[r²SCAN+U] monoclinic Fe₂Li₃O₅ (Cc, no. 9): volume of the unit cell = 346.8 Å³, number of formula units Z = 4
[MACE-MPA-0 (machine-learned potential)] hexagonal close-packed Ta: volume of the unit cell = 37.12 Å³, number of atoms in the cell = 2
[PET-OMAD-S (machine-learned potential)] Sc2TeSe (R-3m): volume of the unit cell (hexagonal axes, 12 atoms) = 263.7 Å³, volume per atom = 21.97 Å³
[DFT-r2SCAN] BaSrCu4V4O16 (I-42d): volume of the unit cell = 1309 Å³, number of formula units Z = 4
[PET-OMat-S+D3(BJ) (machine-learned potential)] Janus SSeSn: volume of the unit cell = 72.76 Å³, number of formula units Z = 1
[DFT-r2SCAN] monoclinic Au₂Cu₈Ni (C2/m, no. 12): volume of the unit cell (Z = 2) = 275.9 Å³
[r²SCAN+rVV10] hexagonal Ba₂BiLiSe (P6₃/mmc, no. 194): volume of the unit cell = 342.3 Å³, number of atoms in the cell = 10
[PET-OMat-S+D3(BJ) (machine-learned potential)] hexagonal La₂SSe₂ (P-6m2, no. 187): volume of the unit cell = 169.6 Å³, number of atoms in the cell = 5
[DFT-r2SCAN] monoclinic Au₄PdZr (C2/m, no. 12): volume of the unit cell = 209.3 Å³, number of atoms in the cell = 12, volume per atom = 17.44 Å³
[DFT-HSE06] orthorhombic PPt₃Sr₄ (Pmm2, no. 25): volume of the unit cell (Z = 1) = 216.6 Å³
[PET-MAD-S 1.6 (machine-learned potential)] BaSr2Cu3As3 (R32): volume of the unit cell (hexagonal axes, 27 atoms) = 633.5 Å³, volume per atom = 23.46 Å³
[SevenNet-0 (machine-learned potential)] YGaSi2 (P4/mmm) (remark: doubtful: it relaxed to a cell whose proportions differ from the given one's by over 8%): volume of the unit cell (4 atoms) = 74.29 Å³
[DFT-PBEsol] tetragonal ordered Al₀.₅In₀.₅Sb (P4/mmm, no. 123): volume of the unit cell = 101.7 Å³, number of atoms in the cell = 4, volume per atom = 25.43 Å³
[MS0] LuScV2O8 (I-4m2): volume of the unit cell = 297.7 Å³, number of formula units Z = 2, volume per atom = 12.41 Å³
[DFT-PBEsol] Co2Pt5RuSi8 (Cm): volume of the unit cell = 442.0 Å³, number of atoms in the cell = 32
[DFT-HSE06] hexagonal MgPd₂Zr (P6₃/mmc, no. 194): volume of the unit cell = 142.7 Å³, number of atoms in the cell = 8, volume per atom = 17.84 Å³
[EAM (force field)] monoclinic Cu₅Ni₂ (C2/m, no. 12): volume of the unit cell = 163.5 Å³, number of atoms in the cell = 14
[DFT-r2SCAN] α-PbO2-type H₂Mg: volume of the unit cell (Z = 4) = 118.6 Å³, volume per atom = 9.880 Å³
[AM05] tetragonal BaGaInMg₂ (I4mm, no. 107): volume of the unit cell (10 atoms) = 271.9 Å³
[DFT-HSE06] KAgReBr3Cl3 (P1): volume of the unit cell (9 atoms) = 290.5 Å³
[SevenNet-l3i5 (machine-learned potential)] tetragonal CN₂Ti₂V (I4mm, no. 107): volume of the unit cell (12 atoms) = 114.2 Å³
[DFT-PBE] trigonal As₂CaMg₂ (P-3m1, no. 164): volume of the unit cell = 118.6 Å³, number of formula units Z = 1
[DFT-PBEsol] fcc Pt: volume of the unit cell (4 atoms) = 60.07 Å³, volume per atom = 15.02 Å³
[r²SCAN+rVV10] SrCa2MgBr8 (P2/m): volume of the unit cell (12 atoms) = 379.3 Å³
[DFT-PBE] orthorhombic Ag₂O₄S (Fddd, no. 70): volume of the unit cell (Z = 8) = 825.4 Å³
[DFT-r2SCAN] orthorhombic Cl₈CoS (I2₁2₁2₁, no. 24): volume of the unit cell = 2054 Å³, number of atoms in the cell = 80
[DFT-r2SCAN] hexagonal SrTe₃Ti (P6₃/mmc, no. 194): volume of the unit cell = 314.6 Å³, number of atoms in the cell = 10
[rev-vdW-DF2] trigonal Ge₂SbTe₅Y (P3m1, no. 156): volume of the unit cell (Z = 1) = 272.5 Å³
[DFT-PBEsol] tetragonal Br₂F₂KTi (P4/mmm, no. 123): volume of the unit cell = 134.3 Å³, number of atoms in the cell = 6
[DFT-PBEsol] hexagonal CoSiTi (P-62m, no. 189): volume of the unit cell = 113.1 Å³, number of atoms in the cell = 9
[DFT-r2SCAN] trigonal AgCl₇Ni₂ (P-3, no. 147): volume of the unit cell = 481.6 Å³, number of formula units Z = 2
[DFT-PBEsol] Rh3Sb (P63/mmc): volume of the unit cell (8 atoms) = 119.3 Å³